Within r²SCAN shifted to the HSE06 gap+SOC, AgBiSBr$_{2}$ (Cmcm) is found to have an index of refraction along a at a wavelength of 589 nm of 3.50, a real part of the refractive index for E ∥ b at 589 nm of 3.19 and a n$_{c}$(589 nm) of 3.23.

Within r²SCAN+U shifted to the HSE06 gap, LiTiO2 (P-1) is found to have a real part of the refractive index at 589 nm with the electric field 20° off the b axis of 2.30, a principal refractive index at 589 nm (axis inclined 38° to c) of 2.32 and a real part of the refractive index at 589 nm with the electric field 21° off the a axis of 2.58.

NaHgCdF$_{6}$ (Pc) was studied in r²SCAN shifted to the HSE06 gap, where its refractive index at 589 nm for light polarized almost perpendicular to the bc plane equals 2.04, its principal refractive index at 589 nm (axis inclined 5° to c) equals 2.52 and its real part of the refractive index for E ∥ b at 589 nm equals 2.46.

LaMg$_{2}$TaN$_{4}$ (Pmn2$_{1}$) was studied in r²SCAN shifted to the HSE06 gap, where its index of refraction along a at a wavelength of 589 nm equals 2.44, its real part of the refractive index for E ∥ b at 589 nm equals 2.36 and its n$_{c}$(589 nm) equals 2.38.

Cs$_{6}$ZnS$_{4}$ (P6$_{3}$mc) was studied in r²SCAN+rVV10 shifted to the HSE06 gap, where its refractive index perpendicular to the c axis at 589 nm equals 2.09 and its n$_{c}$(589 nm) equals 2.10.

La$_{2}$NiInO$_{6}$ (P2$_{1}$/c) was studied in r²SCAN+U shifted to the HSE06 gap, where its principal refractive index at 589 nm (axis inclined 51° to c) equals 2.38, its real part of the refractive index for E ∥ b at 589 nm equals 2.69 and its real part of the refractive index at 589 nm with the electric field 19° off the a axis equals 2.84.

ordered Cs$_{2.5}$Na$_{0.5}$As (P6$_{3}$/mmc) was studied in r²SCAN+rVV10 shifted to the HSE06 gap, where its refractive index perpendicular to the c axis at 589 nm equals 2.73 and its n$_{c}$(589 nm) equals 2.71.

Within r²SCAN+rVV10 shifted to the HSE06 gap, C$_{14}$H$_{4}$O$_{6}$ (P2$_{1}$/c) is found to have a principal refractive index at 589 nm (axis inclined 7° to c) of 2.07, a refractive index at 589 nm for light polarized almost perpendicular to the bc plane of 2.35 and a real part of the refractive index for E ∥ b at 589 nm of 2.35.

Within r²SCAN shifted to the HSE06 gap, lanthanum oxycarbonate (Cmcm) is found to have an index of refraction along a at a wavelength of 589 nm of 1.83, a real part of the refractive index for E ∥ b at 589 nm of 1.92 and a n$_{c}$(589 nm) of 1.91.

Pr(OH)$_{2}$Cl (P2$_{1}$/m) was studied in r²SCAN shifted to the HSE06 gap, where its refractive index at 589 nm for light polarized almost perpendicular to the bc plane equals 1.82, its real part of the refractive index for E ∥ b at 589 nm equals 1.83 and its principal refractive index at 589 nm (axis inclined 4° to c) equals 1.84.

PbTaSbO6 (P-31c) was studied in r²SCAN shifted to the HSE06 gap, where its refractive index perpendicular to the c axis at 589 nm equals 2.14 and its n$_{c}$(589 nm) equals 2.09.